{"formula": "KBaSb", "sg": "#194", "xc": "r2SCAN+rVV10", "volume of the unit cell (6 atoms) [Å³]": 229.5}
{"formula": "NiPt", "sg": "#38", "xc": "CHGNet 0.3.0 (machine-learned potential)", "cell volume V [Å³]": 160.8, "number of formula units Z": 6}
{"formula": "CdHgS₂", "sg": "#156", "xc": "Stillinger-Weber (force field)", "volume of the conventional unit cell [Å³]": 99.94, "number of atoms in the cell": 4, "volume per atom [Å³]": 24.98}
{"formula": "Hg₂SeTe", "sg": "#166", "xc": "PBEsol", "unit cell volume (hexagonal axes) [Å³]": 300.6, "number of atoms in the cell": 12}
{"formula": "Si2GeSn", "sg": "Cm", "xc": "LAK", "volume of the conventional unit cell [Å³]": 160.2, "number of atoms in the cell": 8}
{"formula": "Cs₄Ca₂Cl₄IBr₃", "sg": "#38", "xc": "HSE06", "volume of the conventional unit cell [Å³]": 1106, "number of atoms in the cell": 28}
{"formula": "A-type Lu2O3", "sg": "P-3m1", "xc": "GAM", "conventional cell volume (5 atoms) [Å³]": 67.87}
{"formula": "In₆AlSb₅As₂", "sg": "#160", "xc": "PBEsol", "unit cell volume (hexagonal axes, Z = 3) [Å³]": 1343}